First-principles data

Q: What does r2SCAN+rVV10 give for BiSbOS2 in P4/nmm?
A: The energy above the convex hull is 29 meV/atom, the cohesive energy (E_coh) is 3.60 eV per atom, the volumetric mass density is 6.57 g/cm3 and the E_form (SOC) is -0.640 eV per atom.

Task: estimate the DFT (r2SCAN) result for monoclinic Ba2CuSi2O7.
Answer: energy above the convex hull 34 meV/atom, cohesive energy (E_coh) 5.90 eV per atom and volumetric mass density 4.67 g/cm3

Q: What does r2SCAN+U give for K2NaMoO4 in I-4?
A: The energy above the convex hull is 32 meV/atom and the volumetric mass density is 3.12 g/cm3.

Task: estimate the DFT (r2SCAN) result for K2BaMo2O8 in R-3m.
Answer: energy above the convex hull 0.0 meV/atom, cohesive energy (E_coh) 5.41 eV per atom and volumetric mass density 4.00 g/cm3

Task: estimate the r2SCAN+rVV10 result for Li2AgPuCl8 in P-1.
Answer: energy above the convex hull 47 meV/atom, cohesive energy (E_coh) 3.42 eV per atom, volumetric mass density 3.81 g/cm3 and E_form (SOC) -1.711 eV per atom

Q: What does r2SCAN+rVV10 give for RbNaPb2As2 in P3m1?
A: The energy above the convex hull is 3 meV/atom, the cohesive energy (E_coh) is 2.79 eV per atom, the volumetric mass density is 5.97 g/cm3 and the E_form (SOC) is -0.390 eV per atom.

Task: estimate the r2SCAN+rVV10 result for luzonite-type In3GaAs4 in P-43m.
Answer: energy above the convex hull 15 meV/atom, cohesive energy (E_coh) 3.27 eV per atom and volumetric mass density 5.56 g/cm3

Q: What does DFT (r2SCAN) give for Cs2LaGdO4 in P-3m1?
A: The energy above the convex hull is 16 meV/atom, the cohesive energy (E_coh) is 5.37 eV per atom and the volumetric mass density is 6.46 g/cm3.

Q: What does DFT (r2SCAN) give for RaRu2Xe5F22 in Fmmm?
A: The energy above the convex hull is 0.0 meV/atom, the cohesive energy (E_coh) is 2.66 eV per atom, the volumetric mass density is 4.26 g/cm3 and the E_form (SOC) is -1.559 eV per atom.

Q: What does r2SCAN+rVV10 give for C11H12N2O3S in P-1?
A: The energy above the convex hull is 168 meV/atom, the cohesive energy (E_coh) is 4.90 eV per atom and the volumetric mass density is 1.54 g/cm3.

Q: What does r2SCAN+U give for Ba3Cu2PuO9 in C2/m?
A: The energy above the convex hull is 25 meV/atom, the volumetric mass density is 7.37 g/cm3 and the E_form (SOC) is -2.353 eV per atom.

Task: estimate the r2SCAN+U result for NaBa2Ni3O6 in C2/m.
Answer: energy above the convex hull 5 meV/atom and volumetric mass density 5.67 g/cm3

Task: estimate the DFT (r2SCAN) result for LiGeSbO5 in C2/c.
Answer: energy above the convex hull 24 meV/atom, cohesive energy (E_coh) 4.59 eV per atom, volumetric mass density 5.01 g/cm3 and E_form (SOC) -1.810 eV per atom

Q: What does r2SCAN+rVV10 give for Cs2Th2SnTe6 in C2/m?
A: The energy above the convex hull is 14 meV/atom, the cohesive energy (E_coh) is 4.22 eV per atom, the volumetric mass density is 5.49 g/cm3 and the E_form (SOC) is -1.242 eV per atom.

Task: estimate the DFT (r2SCAN) result for RaPd2S4 in P21/m.
Answer: energy above the convex hull 0.0 meV/atom, cohesive energy (E_coh) 4.05 eV per atom, volumetric mass density 5.80 g/cm3 and E_form (SOC) -0.982 eV per atom

Q: What does DFT (r2SCAN) give for calcium hexafluoroarsenate (Ca(AsF6)2) in I-42d?
A: The energy above the convex hull is 0.0 meV/atom, the cohesive energy (E_coh) is 3.94 eV per atom and the volumetric mass density is 2.94 g/cm3.

Q: What does DFT (r2SCAN) give for Na4Ce3PuS8 in R-3m?
A: The energy above the convex hull is 0.0 meV/atom, the cohesive energy (E_coh) is 4.75 eV per atom, the volumetric mass density is 4.27 g/cm3 and the E_form (SOC) is -2.048 eV per atom.

Q: What does r2SCAN+rVV10 give for Tl3Ce2YSe6 in C2/m?
A: The energy above the convex hull is 3 meV/atom, the cohesive energy (E_coh) is 4.61 eV per atom and the volumetric mass density is 6.68 g/cm3.

Task: estimate the r2SCAN+rVV10 result for C3H9N3O2 in P212121.
Answer: energy above the convex hull 83 meV/atom, cohesive energy (E_coh) 4.25 eV per atom and volumetric mass density 1.48 g/cm3

Q: What does DFT (r2SCAN) give for Ac2Pa2O7 in Fd-3m?
A: The energy above the convex hull is 0.0 meV/atom, the cohesive energy (E_coh) is 7.40 eV per atom, the volumetric mass density is 9.39 g/cm3 and the E_form (SOC) is -3.805 eV per atom.

Task: estimate the DFT (r2SCAN) result for MnSiPO in Pmc21.
Answer: energy above the convex hull 342 meV/atom, cohesive energy (E_coh) 4.60 eV per atom and volumetric mass density 3.29 g/cm3

Task: estimate the r2SCAN+rVV10 result for Ba2OBr2 in Ibam.
Answer: energy above the convex hull 0.0 meV/atom, cohesive energy (E_coh) 4.80 eV per atom and volumetric mass density 4.83 g/cm3

Task: estimate the DFT (r2SCAN) result for Al7S10 in R32.
Answer: energy above the convex hull 10 meV/atom, cohesive energy (E_coh) 4.43 eV per atom and volumetric mass density 2.19 g/cm3

Task: estimate the DFT (r2SCAN) result for Hf3Ni4Sb2As2 in I-42m.
Answer: energy above the convex hull 49 meV/atom, cohesive energy (E_coh) 5.09 eV per atom, volumetric mass density 9.51 g/cm3 and E_form (SOC) -0.681 eV per atom

Task: estimate the DFT (r2SCAN) result for SrSc4Si5O17 in P21/m.
Answer: energy above the convex hull 0.0 meV/atom, cohesive energy (E_coh) 6.73 eV per atom and volumetric mass density 3.53 g/cm3

Q: What does r2SCAN+rVV10 give for Cs4RbKSb2 in P-6m2?
A: The energy above the convex hull is 17 meV/atom, the cohesive energy (E_coh) is 1.87 eV per atom, the volumetric mass density is 3.71 g/cm3 and the E_form (SOC) is -0.565 eV per atom.

Q: What does r2SCAN+rVV10 give for Tl5AsS4Cl2 in Amm2?
A: The energy above the convex hull is 42 meV/atom, the cohesive energy (E_coh) is 3.09 eV per atom, the volumetric mass density is 6.17 g/cm3 and the E_form (SOC) is -0.547 eV per atom.

Task: estimate the DFT (r2SCAN) result for La3SmN4 in P2/c (remark: 4f levels left out).
Answer: energy above the convex hull 21 meV/atom and volumetric mass density 7.18 g/cm3

Task: estimate the DFT (r2SCAN) result for Zn4MnSe4S in Imm2.
Answer: energy above the convex hull 13 meV/atom, cohesive energy (E_coh) 3.11 eV per atom and volumetric mass density 4.90 g/cm3

Task: estimate the r2SCAN+U result for NaWF6 in C2/m.
Answer: energy above the convex hull 0.0 meV/atom and volumetric mass density 3.95 g/cm3

Q: What does r2SCAN+rVV10 give for Rb2HfSe3 in Cmcm?
A: The energy above the convex hull is 0.0 meV/atom, the cohesive energy (E_coh) is 4.31 eV per atom, the volumetric mass density is 4.84 g/cm3 and the E_form (SOC) is -1.567 eV per atom.

Task: estimate the DFT (r2SCAN) result for Sn3B3O7F in Pna21.
Answer: energy above the convex hull 0.0 meV/atom, cohesive energy (E_coh) 5.66 eV per atom, volumetric mass density 3.91 g/cm3 and E_form (SOC) -2.143 eV per atom